r²SCAN gives trigonal Mg₃HfCu₈ (P3m1, #156) a Drude plasma energy ħΩ_p of 4.04 eV, an rms Fermi velocity ⟨v_F²⟩^(1/2) of 4.15 ×10⁵ m/s, a λ × ρ0 of 13.8 ×10⁻¹⁶ Ω m², a minimum plasma frequency of 3.28 eV, a plasma frequency along the direction where it is highest of 4.37 eV and a ρλ product along the best axis of 12.3 ×10⁻¹⁶ Ω m².
r²SCAN predicts that tetragonal ZrNb₂Mo (P4/mmm, #123) has a Drude plasma energy ħΩ_p of 6.02 eV, an rms Fermi velocity ⟨v_F²⟩^(1/2) of 4.70 ×10⁵ m/s, a λ × ρ0 of 7.09 ×10⁻¹⁶ Ω m², a minimum plasma frequency of 5.48 eV, a plasma frequency along the direction where it is highest of 6.27 eV and a ρλ product along the best axis of 6.31 ×10⁻¹⁶ Ω m².
r²SCAN gives monoclinic La₈Ag₂Sn (C2/m, #12) a Drude plasma energy ħΩ_p of 2.45 eV, an rms Fermi velocity ⟨v_F²⟩^(1/2) of 2.66 ×10⁵ m/s, a λ × ρ0 of 23.2 ×10⁻¹⁶ Ω m², a minimum plasma frequency of 1.95 eV, a plasma frequency along the direction where it is highest of 2.81 eV and a ρλ product along the best axis of 17.5 ×10⁻¹⁶ Ω m².
r²SCAN predicts that tetragonal CaMn₂C₂ (I4/mmm, #139) has a Drude plasma energy ħΩ_p of 3.53 eV, an rms Fermi velocity ⟨v_F²⟩^(1/2) of 4.85 ×10⁵ m/s, a λ × ρ0 of 19.5 ×10⁻¹⁶ Ω m², a minimum plasma frequency of 1.22 eV, a plasma frequency along the direction where it is highest of 4.23 eV and a ρλ product along the best axis of 13.5 ×10⁻¹⁶ Ω m².
r²SCAN gives tetragonal HfSb₂ (hafnium diantimonide) (P4/nmm, #129) a Drude plasma energy ħΩ_p of 4.22 eV, an rms Fermi velocity ⟨v_F²⟩^(1/2) of 6.51 ×10⁵ m/s, a λ × ρ0 of 19.3 ×10⁻¹⁶ Ω m², a minimum plasma frequency of 2.21 eV, a plasma frequency along the direction where it is highest of 4.93 eV and a ρλ product along the best axis of 14.7 ×10⁻¹⁶ Ω m².
r²SCAN+rVV10 gives monoclinic Y₄GaTeSe₂ (P2/m, #10) a Drude plasma energy ħΩ_p of 3.53 eV, an rms Fermi velocity ⟨v_F²⟩^(1/2) of 5.50 ×10⁵ m/s, a λ × ρ0 of 23.3 ×10⁻¹⁶ Ω m², a minimum plasma frequency of 3.07 eV, a plasma frequency along the direction where it is highest of 3.82 eV and a ρλ product along the best axis of 18.9 ×10⁻¹⁶ Ω m².
r²SCAN gives rhombohedral BaMg₄AgIn₂ (R3̄m, #166) a Drude plasma energy ħΩ_p of 3.69 eV, an rms Fermi velocity ⟨v_F²⟩^(1/2) of 6.57 ×10⁵ m/s, a λ × ρ0 of 25.0 ×10⁻¹⁶ Ω m², a minimum plasma frequency of 2.87 eV, a plasma frequency along the direction where it is highest of 4.04 eV and a ρλ product along the best axis of 21.3 ×10⁻¹⁶ Ω m².
r²SCAN gives orthorhombic Pd₃S (Cmcm, #63) a Drude plasma energy ħΩ_p of 2.68 eV, an rms Fermi velocity ⟨v_F²⟩^(1/2) of 4.42 ×10⁵ m/s, a λ × ρ0 of 33.8 ×10⁻¹⁶ Ω m², a minimum plasma frequency of 1.82 eV, a plasma frequency along the direction where it is highest of 3.52 eV and a ρλ product along the best axis of 21.0 ×10⁻¹⁶ Ω m².
r²SCAN+rVV10 gives rhombohedral SrLaTe₂ (R3̄m, #166) a Drude plasma energy ħΩ_p of 3.49 eV, an rms Fermi velocity ⟨v_F²⟩^(1/2) of 5.76 ×10⁵ m/s, a λ × ρ0 of 24.2 ×10⁻¹⁶ Ω m², a minimum plasma frequency of 3.11 eV, a plasma frequency along the direction where it is highest of 3.66 eV and a ρλ product along the best axis of 22.3 ×10⁻¹⁶ Ω m².
r²SCAN gives hexagonal Ti₂InN (P6₃/mmc, #194) a Drude plasma energy ħΩ_p of 3.30 eV, an rms Fermi velocity ⟨v_F²⟩^(1/2) of 3.30 ×10⁵ m/s, a λ × ρ0 of 17.4 ×10⁻¹⁶ Ω m², a minimum plasma frequency of 3.13 eV, a plasma frequency along the direction where it is highest of 3.38 eV and a ρλ product along the best axis of 16.2 ×10⁻¹⁶ Ω m².
r²SCAN predicts that tetragonal La₂RuRh₃Si₄ (P4̄m2, #115) has a Drude plasma energy ħΩ_p of 3.56 eV, an rms Fermi velocity ⟨v_F²⟩^(1/2) of 4.73 ×10⁵ m/s, a λ × ρ0 of 19.1 ×10⁻¹⁶ Ω m², a minimum plasma frequency of 3.09 eV, a plasma frequency along the direction where it is highest of 4.35 eV and a ρλ product along the best axis of 14.4 ×10⁻¹⁶ Ω m².
r²SCAN predicts that tetragonal NiSn₄ (P4/mmm, #123) has a Drude plasma energy ħΩ_p of 7.02 eV, an rms Fermi velocity ⟨v_F²⟩^(1/2) of 10.4 ×10⁵ m/s, a λ × ρ0 of 10.7 ×10⁻¹⁶ Ω m², a minimum plasma frequency of 6.78 eV, a plasma frequency along the direction where it is highest of 7.14 eV and a ρλ product along the best axis of 10.6 ×10⁻¹⁶ Ω m².
r²SCAN gives TiAuZn2 (F-43m) a Drude plasma energy ħΩ_p of 4.35 eV, an rms Fermi velocity ⟨v_F²⟩^(1/2) of 4.95 ×10⁵ m/s and a λ × ρ0 of 13.2 ×10⁻¹⁶ Ω m².
r²SCAN+rVV10 gives trigonal NbVCTe₂ (P3m1, #156) a Drude plasma energy ħΩ_p of 1.98 eV, an rms Fermi velocity ⟨v_F²⟩^(1/2) of 3.48 ×10⁵ m/s, a λ × ρ0 of 46.0 ×10⁻¹⁶ Ω m², a minimum plasma frequency of 0.80 eV, a plasma frequency along the direction where it is highest of 2.35 eV and a ρλ product along the best axis of 33.0 ×10⁻¹⁶ Ω m².
r²SCAN gives tetragonal Ca₃MgZn₄ (P4/mmm, #123) a Drude plasma energy ħΩ_p of 5.81 eV, an rms Fermi velocity ⟨v_F²⟩^(1/2) of 7.43 ×10⁵ m/s, a λ × ρ0 of 12.0 ×10⁻¹⁶ Ω m², a minimum plasma frequency of 5.35 eV, a plasma frequency along the direction where it is highest of 6.03 eV and a ρλ product along the best axis of 11.1 ×10⁻¹⁶ Ω m².
r²SCAN predicts that YIrSn (P-62m) has a Drude plasma energy ħΩ_p of 3.38 eV, an rms Fermi velocity ⟨v_F²⟩^(1/2) of 3.57 ×10⁵ m/s, a λ × ρ0 of 18.2 ×10⁻¹⁶ Ω m², a minimum plasma frequency of 2.85 eV, a plasma frequency along the direction where it is highest of 4.25 eV and a ρλ product along the best axis of 11.7 ×10⁻¹⁶ Ω m².